Computed values

We ran r2SCAN with HSE06 band edges on a Mo contact to CdSe (10-10) (remark: this method failed a lab check: a barrier's change between two contacts on one III–V crystal; this method failed a lab check: a barrier's change between two nitrides or other such compounds on Si or Ge) and found that its electron barrier is -0.456 eV and its hole barrier is 1.87 eV.
We ran r2SCAN+rVV10 with HSE06 band edges on WS<sub>2</sub> monolayer in contact with ZrSiSe (remark: this method failed a lab check: a barrier's change between two contacts, against spectra) and found that its electron barrier is 1.141 eV and its hole barrier is 0.925 eV.